## CsHgInCl₆ (space group P312)
GW (G₀W₀@HSE06) results
computed minimum vertical band gap: 5.625 eV

## CsRbKBi (space group F-43m)
DFT (PBEsol) results
computed minimum vertical band gap: 0.454 eV

## Rb2AlH5 (space group P4/mmm)
WC results
computed minimum vertical band gap: 2.726 eV

## Ga4P3As (space group P3m1)
HSE06 hybrid DFT results
computed minimum vertical band gap: 1.826 eV